Within DFT (r2SCAN), F6 Ir1 Y1 (space group R-3, #148) is found to have a shortest Ir–F bond length of 2.01 Å and a shortest Y–F bond length of 2.18 Å.
Within DFT (r2SCAN), the (0001) facet of Fe1 Rh4 Si2 (space group R-3m, #166) (Rh-terminated, with Si beneath) is found to have a surface energy of 1.9 J/m^2.
Ti4 Zn1 (space group I4/mmm, #139) ((100)-plane biaxial strain: -2.4%) was studied in DFT (r2SCAN), where its computed Eg equals 0.0 eV.
Within DFT (r2SCAN), the (11-1) surface of Cu2HgSnSeS3 (space group Cm) (ending in half a plane of Hg over S) is found to have an average surface energy of 0.43 J/m^2 and a mean direction-averaged surface stress (tensile positive) of -0.3 N/m.
Mg30 Mn1 O32 V1 (space group P4/mmm, #123) was studied in r2SCAN+U, where its bulk modulus B equals 167 GPa.
Cu1 In8 Sc2 (space group P4/mmm, #123) was studied in DFT (r2SCAN), where its C11 equals 101 GPa, its C12 equals 41.7 GPa, its C13 equals 54.2 GPa, its C33 equals 93.7 GPa, its C44 equals 15.1 GPa and its C66 equals 24.3 GPa.
amorphous In0.55Zn0.24Zr0.21O1.48 was studied in r2SCAN+rVV10 (remark: a learned potential made the glass), where its k_min(300 K) in the Cahill-Pohl model equals 0.89 W/mK, its high-temperature limit of the Cahill-Pohl minimum thermal conductivity equals 1.0 W/mK, its longitudinal acoustic velocity equals 5.02 km/s and its shear wave speed equals 2.46 km/s.
Sc5C3As (space group Pnnm) (no spin) was studied in DFT (r2SCAN), where its crystallographic density Dx equals 4.01 g cm⁻³, its E_coh per atom equals 5.91 eV atom⁻¹ and its DOS at EF equals 0.558 per eV per atom.
Ca1 Ga2 Ir1 Ni1 (space group I-4m2, #119) was studied in DFT (r2SCAN), where its ε1 at 633 nm equals -3.9 and its imaginary dielectric function ε2(633 nm) equals 21.
A substitutional Ag impurity at the Cd site adjacent to a substitutional Ga impurity at the Cd site (Ag_Cd–Ga_Cd) in Cd1 Te1 was studied in hybrid DFT (HSE06), where its complex binding energy (Ag_Cd (q = -1) + Ga_Cd (q = +1) -> (Ag_Cd-Ga_Cd) (q = 0), energy released on pairing) equals 0.33 eV.
Within DFT (r2SCAN), Cs1 F6 Li1 Pd1 (space group P312, #149) is found to have an E above hull of 31 meV/atom, an E_coh per atom of 3.59 eV atom⁻¹ and a crystallographic density Dx of 3.81 g cm⁻³.
Within DFT (r2SCAN), Ca7 N2 Si3 (space group P2/m, #10) is found to have a Fermi-level density of states of 0.18 per eV per atom.
F4 Rh1 Tl1 (space group C2/c, #15) was studied in DFT (r2SCAN), where its shortest Rh–F bond length equals 1.97 Å and its shortest Tl–F bond length equals 2.60 Å.
Nb2CS MAX phase (space group P6_3/mmc, #194) was studied in DFT (r2SCAN), where its ΔSC equals 1.9 meV, its superconducting gap spread equals 25 %, its London magnetic penetration depth equals 55 nm, its coherence length equals 31 nm, its phonon-enhanced Sommerfeld coefficient equals 8.3 mJ/(K² mol of formula units) and its D(EF) including both spins equals 0.46 per eV per atom.
Within r2SCAN+rVV10, Pca21 Bi2MoO6(100) on P63mc GaN(11-20) is found to have a separation work of 1.97 J/m^2, a shortest interatomic distance across the interface of 1.88 Å and an interfacial dipole of 0.571 eV.
KNaVO3 (space group C2/c) was studied in r2SCAN+U, where its me* (DOS) equals 6.4 m_0, its CB effective density of states at 300 K equals 4.1e+20 cm⁻³, its ΔE to next CB (same spin) equals 0.15 eV, its absolute energy difference between the majority- and minority-spin conduction band edges equals 0.67 eV, its mh equals 6.6 m_0 and its hole DOS effective mass equals 8.7 m_0.
The (100) facet of full-Heusler Co2MnSn (terminated by 2 Co, with MnSn beneath) was studied in DFT (r2SCAN), where its WF equals 4.2 eV.
amorphous Al48Hf33Ti19 oxide was studied in r2SCAN+rVV10 (remark: a learned potential made the glass), where its k_min(300 K) in the Cahill-Pohl model equals 1.1 W/mK, its high-temperature limit of the Cahill-Pohl minimum thermal conductivity equals 1.3 W/mK, its longitudinal acoustic velocity equals 5.93 km/s and its shear wave speed equals 3.15 km/s.
K2B2S5 (space group Pnma) was studied in hybrid DFT (HSE06), where its computed Eg equals 4.0 eV.
P-type transport in Ag2 Ba1 S4 Ti1 (space group I222, #23) was studied in HSE06 with spin–orbit coupling, where its thermoelectric power at 300 K and a carrier density of 1e+18 cm⁻³ equals 373 uV/K, its thermoelectric power at 300 K and a carrier density of 1e+19 cm⁻³ equals 185 uV/K and its thermoelectric power at 300 K and a carrier density of 1e+20 cm⁻³ equals 56 uV/K.
Within hybrid DFT (HSE06), an As-site vacancy (V_As) in Al2 As2 Ga2 O9 (space group Pbam, #55) is found to have an E(-2/-3) - E_VBM of 1.64 eV and an E_CBM - E(-2/-3) of 3.36 eV.
Within HSE06 with spin–orbit coupling, CB electrons in Ge1 In1 Se3 (space group P-31m, #162) is found to have a thermoelectric power at 600 K and a carrier density of 1e+18 cm⁻³ of -336 uV/K, a thermoelectric power at 600 K and a carrier density of 1e+19 cm⁻³ of -156 uV/K and a thermoelectric power at 600 K and a carrier density of 1e+20 cm⁻³ of -49 uV/K.
Within DFT (r2SCAN), the (0001) facet of Ca2 Ge1 Pd3 (space group R-3m, #166) (Ca-terminated, with 3 Pd beneath) is found to have a WF of 2.1 eV.
H6 K2 Zr1 (space group P-62m, #189) was studied in hybrid DFT (HSE06), where its computed Eg (direct) equals 4.990 eV, its hole conductivity effective mass (directional harmonic mean) equals 2.279 m_0, its G_VRH equals 24.13 GPa, its Hill-averaged Young's modulus equals 59.76 GPa, its stiffness matrix element C11 equals 68.19 GPa and its stiffness matrix element C12 equals 22.87 GPa.